DFT results

MACE-MPA-0 (machine-learned potential) gives rhombohedral HfSn3O8 [R-3m] a cell volume (hexagonal axes) of 561.8 Å³ and a number of atoms in the cell of 36.
r2SCAN meta-GGA predicts that NaBaNdGe3O9 [P212121] has a unit cell volume (Z = 4) of 888.0 Å³.
r2SCAN meta-GGA predicts that SrAuP [Cmc21] has a unit cell volume of 300.1 Å³ and a number of atoms in the cell of 12.
PET-OMat-S (machine-learned potential) gives ZrTi3Fe2As3 [Amm2] a volume of the unit cell (18 atoms) of 275.2 Å³.
HSE06 hybrid DFT gives orthorhombic Be3WN4 [Pmn21] a unit cell volume of 141.3 Å³ and a number of atoms in the cell of 16.
r²SCAN+rVV10 gives orthorhombic NbTaCr [Imma] a cell volume (12 atoms) of 194.8 Å³.
PBE+U gives Fe2Cr3CoO8 [Cm] a cell volume V (28 atoms) of 307.7 Å³.
MACE-MPA-0 (machine-learned potential) gives orthorhombic CaLaSi2 [Cmcm] a unit cell volume of 395.6 Å³, a number of atoms in the cell of 16 and a volume per atom of 24.72 Å³.
r²SCAN+D4 predicts that orthorhombic Ga4Se3S [Pmc21] has a volume of the unit cell of 383.4 Å³ and a number of formula units Z of 2.
MACE-MPA-0 (machine-learned potential) gives MoGeO4 [P-421m] a conventional cell volume (Z = 2) of 132.1 Å³.
r²SCAN+rVV10 gives LiPbInO4 [P4322] a volume of the conventional unit cell (28 atoms) of 374.6 Å³.
MACE-MPA-0 (machine-learned potential) predicts that tetragonal Ag2ZnSiO4 [I-42m] has a conventional cell volume of 216.6 Å³, a number of formula units Z of 2 and a volume per atom of 13.54 Å³.
PET-OMat-S (machine-learned potential) predicts that TiW3C2N2 [P3m1] has a cell volume (Z = 1) of 83.20 Å³.
r2SCAN meta-GGA predicts that NbP [P-6m2] has a unit-cell volume (2 atoms) of 32.04 Å³.
OFR2 predicts that orthorhombic ordered Cd0.5Zn0.5Se [Amm2] has a unit-cell volume (8 atoms) of 176.9 Å³ and a volume per atom of 22.11 Å³.
r2SCAN meta-GGA gives rhombohedral Ba3SrGa3Al3O12Te [R3c] a unit cell volume (hexagonal axes) of 2714 Å³ and a number of formula units Z of 6.